DFT results

Within r2SCAN meta-GGA, Ag2Al2TeS3 (C2) is found to have an electric field gradient Vzz at Ag of 4.67 ×10²¹ V/m², an Ag-site field-gradient asymmetry parameter of 0.38, an electric field gradient Vzz at Al of 0.57 ×10²¹ V/m², an Al-site field-gradient asymmetry parameter of 0.09, an Al NQCC (absolute value) of 2.01 MHz and a highest ν_NQR(Al) of 0.601 MHz.
Within r2SCAN meta-GGA, InLa3Li3Si2 (P-62m) is found to have an In-site field-gradient asymmetry parameter of 0.00, an In NQCC (absolute value) of 273 MHz, a highest ν_NQR(In) of 45.5 MHz, an electric field gradient Vzz at Si of -1.47 ×10²¹ V/m² and a Si-site field-gradient asymmetry parameter of 0.00.
F substituting for O (site 1 of 2) in Na5PuO6 (C2/m) (1 in 18) was studied in GGA-PBEsol, where its substitution energy equals -1.47 eV.
Within r2SCAN+rVV10, C3H5ClN2O (P21/c) is found to have a formation energy of -0.24 eV/atom.
Within r2SCAN meta-GGA, gadolinium molybdate (P-421m) is found to have a shear modulus G of 31 GPa and a Young's modulus of elasticity of 79 GPa.
Within r2SCAN + SOC, negative charge carriers (e⁻) in ordered Ba0.25Sr0.75O (Cmmm) is found to have a maximum PF/τ at 300 K with a Seebeck coefficient of at least 100 μV/K in magnitude of 9.1 ×10¹⁰ W/(m K² s).
Fe5Ga (C2/m) was studied in r2SCAN meta-GGA, where its shear modulus G equals 82.9 GPa, its Young's modulus of elasticity equals 213 GPa, its Poisson's coefficient ν equals 0.28, its ρ_calc equals 8.07 g cm⁻³, its bulk modulus (K) equals 163 GPa and its universal anisotropic index equals 1.8.
skutterudite CoAs3 (Im-3) was studied in r2SCAN0, where its formation energy equals -0.20 eV/atom.
Within DFT-LDA, a sheet of MoSSe (R3m) (4 layers) is found to have an average electron effective mass of 0.67 m_0.
Within r2SCAN+rVV10 shifted to the HSE06 gap, AsBi3S3 (P21/m) is found to have a RI (long-wavelength limit) of 4.88, an electronic contribution to the dielectric constant of 23.8, a refractive index n (λ = 589 nm) of 4.43, a double refraction at long wavelengths of 1.505, a double refraction for 589 nm light of 0.987 and a photon energy at which the direct absorption coefficient reaches 1 μm⁻¹ of 0.84 eV.
A vacancy on the nitrogen sublattice (V_{N}) in ordered In0.125Ga0.875N (Cm) (Wyckoff position 2a (0.69, 0, 0.0)) was studied in DD-RSH-CAM (remark: further charges may be stable), where its (3+/1+) charge transition level above the VBM equals 1.04 eV, its (3+/1+) charge transition level below the CBM equals 2.03 eV, its (1+/0) charge transition level above the VBM equals 3.04 eV and its donor ionization energy (1+/0) equals 0.02 eV.
Within r2SCAN meta-GGA, glassy Ga2O3-SnO2-HfO2 (molar ratio 47.1:41.2:11.8) (remark: a learned potential made the glass) is found to have a static relative permittivity εr of 13.818.